orthorhombic BaO<sub>3</sub>Pb was studied in DFT-PBE, where its unit cell volume (20 atoms) equals 328.7 Å³.